Simulation summary

crystal  space group  case  theory  surface electron affinity χ [eV]  measured
ZnInF3  Cmcm  (041) surface plane, In-terminated, with F, F and Zn beneath, from the bulk band edges  HSE06  4.09  -
PtSi3P2  P1  (014) surface plane, PtSi3P2-terminated, with PtSi3P2 beneath, from the bulk band edges  HSE06  4.47  -
Ba3SrS4  P4/mmm  (001) surface, ending in BaS over BaS and SrS, from the bulk band edges  r2SCAN+rVV10  2.09  -
NaEu(C2O4)(SO3)·3H2O  P-1  (110) surface plane, terminated by O (out of OH2), with H, OS, O, 2 H (out of OH2) and H beneath, from the bulk band edges  r2SCAN+rVV10  5.97  -
Cu2HgSiTe2Se2  C2  (001) surface plane, terminated by a half-occupied layer of Hg, with Te beneath, from the bulk band edges  HSE06  4.17  -
CH3NH3AsO2·H2O  P2_1  (100) surface plane, terminated by a half-occupied layer of H, with a half-occupied layer of H, C (out of CN), N (out of CN), a half-occupied layer of H, a half-occupied layer of H and O beneath, from the bulk band edges  HSE06  -0.56  -
rubidium tetracyanoplatinate(II)  Imma  (100) surface plane, terminated by a half-occupied layer of Rb, with N beneath, from the bulk band edges  HSE06  1.93  -
Ag2CdGeTe3Se  Cm  (010) surface, ending in AgTe over AgTe, from the bulk band edges  r2SCAN+rVV10  5.19  -
SnSe5  C2/m  sheet, 1 layer  TASK  4.78  -
AgHfO(PO4)  C2/c  (100) surface plane, O-terminated, with O and AgHfOP beneath, from the bulk band edges  HSE06  2.71  -
Cd2Si2AsP3  C2  (11-1) surface plane, P-terminated, with Cd beneath, from the bulk band edges  r2SCAN  3.87  -
PdHfF6  R-3  (10-11) surface plane, terminated by a half-occupied layer of Pd, with F beneath, from the bulk band edges  HSE06  5.15  -
orthorhombic yttrium orthoferrite  Pnma  (121) surface plane, O-terminated, with 2 O, O and O beneath, from the bulk band edges  r2SCAN+U  3.81  -
lithium indium tungstate  C2/c  (010) surface plane, terminated by 4 O, with In beneath, from the bulk band edges  HSE06  3.70  -
scandium(III) selenide  Fddd  (001) surface plane, 17.1 Å film  PBEsol  4.51  -
Be2Sn2As3P  C2  (001) surface plane, terminated by a half-occupied layer of P, with Be beneath, from the bulk band edges  HSE06  3.70  -
pyrite-type magnesium ditelluride  -  (110) surface plane, terminated by MgTe2 (out of Mg2Te2), with Te beneath, from the bulk band edges  HSE06  3.71  -
AlCrSbO6  P4_2nm  (100) surface plane, terminated by 3 O, with AlCrSb beneath, from the bulk band edges  r2SCAN+U  7.28  -
MgCd2Te3  Cc  (101) surface, ending in MgCd2Te3 over MgCd2Te3, from the bulk band edges  HSE06  3.84  -
Ag2CuFeF7  C2/c  (11-1) surface, ending in F over F and F, from the bulk band edges  r2SCAN+U  5.92  -
SrBi2B4O10  P-1  (001) surface plane, O-terminated, with O and BiO beneath, from the bulk band edges  r2SCAN  1.87  -
YP5  P21/m  (100) surface, ending in half a plane of Y over 3 P, from the bulk band edges  HSE06  4.21  -
AuSc3O6  P-1  (1-10) surface plane, terminated by a half-occupied layer of O, with O beneath, from the bulk band edges  HSE06  4.51  -
BaZn2F6  P-31m  (10-11) surface, ending in F over F and Zn, from the bulk band edges  HSE06  2.13  -
ZrHgS2  R-3m  (11-20) surface plane, 7.2 Å film  PBEsol  4.46  -
In3Ga2As3Sb2  Imm2  (010) surface plane, 4.3 Å film  HSE06  3.85  -
CuTi2(PO4)3  R-3c  (01-12) surface plane, terminated by a half-occupied layer of Cu, with O beneath, from the bulk band edges  r2SCAN  5.38  -
cubic STO  -  (100) surface plane, SrO-terminated, with TiO2 beneath, from the bulk band edges  HSE06  1.01  SrTiO3 (Pm-3m): surface electron affinity 3.9 eV
alpha-magnesium antimonide  -  (0001) surface plane, terminated by a half-occupied layer of Mg, with Sb beneath, from the bulk band edges  HSE06  3.17  Mg3Sb2 (P-3m1): surface electron affinity 3 eV
MgNb2O4  Pbcm  (011) surface plane, Nb-terminated, with 2 O beneath, from the bulk band edges  r2SCAN  1.85  -
Ca6As3P  P21/c  (001) surface, ending in half a plane of Ca2As2 over 2 Ca, AsP, 2 Ca and Ca2As2, from the bulk band edges  HSE06  2.07  -
Ag2HgGeTeS3  Cm  (110) surface, ending in half a plane of Hg over S, from the bulk band edges  HSE06  4.84  -